Computed values

| Formula | Space group | Functional | Result |
|---|---|---|---|
| AuRhO2 | P63/mmc, #194 | r2SCAN-L | cell volume V (8 atoms) 103.8 Å³; volume per atom 12.98 Å³ |
| LiAuF2 | P4/mmm, #123 | PBE | cell volume V 69.38 Å³; number of formula units Z 1 |
| SrPbBr4 | P4/nmm, #129 | rev-vdW-DF2 | cell volume V (12 atoms) 381.6 Å³; volume per atom 31.80 Å³ |
| reedmergnerite (NaSi3BO8) | - | HSE06 | cell volume V 298.2 Å³; number of formula units Z 2; volume per atom 11.47 Å³ |
| CdHgSe2 | P3m1 | PBEsol | cell volume V 114.4 Å³; number of atoms in the cell 4 |
| Fe5Ni | Cmmm, #65 | MACE-MPA-0 (machine-learned potential) | cell volume V 141.6 Å³; number of formula units Z 2 |
| Sc4SiN3 | C2/m, #12 | HSE06 | cell volume V (32 atoms) 422.4 Å³ |
| Ba4B2O6BrCl | P3m1 | MACE-MPA-0+D3(BJ) (machine-learned potential) | cell volume V (14 atoms) 288.5 Å³ |